{"compound": "ScMo2AlC2", "space_group": "P63/mmc", "method": "r²SCAN", "field gradient Vzz (C) [×10²¹ V/m²]": -0.63, "field gradient's asymmetry (C)": 0.00}
{"compound": "La6BiAs2Te3", "space_group": "#12", "method": "r2SCAN+rVV10", "field gradient Vzz (Bi) [×10²¹ V/m²]": 5.25, "field gradient's asymmetry (Bi)": 0.03, "quadrupole coupling size (Bi) [MHz]": 53.6, "highest NQR line (Bi) [MHz]": 8.93, "field gradient Vzz (As) [×10²¹ V/m²]": 0.97, "field gradient's asymmetry (As)": 0.82}
{"compound": "Ag2TeS3", "space_group": "Cc", "method": "r²SCAN", "field gradient Vzz (Te) [×10²¹ V/m²]": -33.2, "field gradient's asymmetry (Te)": 0.12}
{"compound": "CsCoAcF6", "space_group": "#74", "method": "r2SCAN+U", "field gradient Vzz (Cs) [×10²¹ V/m²]": 7.21, "field gradient's asymmetry (Cs)": 0.40, "quadrupole coupling size (Cs) [MHz]": 0.598, "highest NQR line (Cs) [MHz]": 0.126, "field gradient Vzz (Co) [×10²¹ V/m²]": -7.92, "field gradient's asymmetry (Co)": 0.97}